{"compound": "Mg2MnPd8", "space_group": "C2/m, no. 12", "method": "r2SCAN", "E_above_hull [meV per atom]": 22, "E_coh per atom [eV atom⁻¹]": 4.03, "electronic DOS g(E_F) [per eV per atom]": 0.45, "Sommerfeld parameter γ from the bare DOS at E_F [mJ/(mol K²)]": 11.8, "crystal density [g/cm3]": 9.51}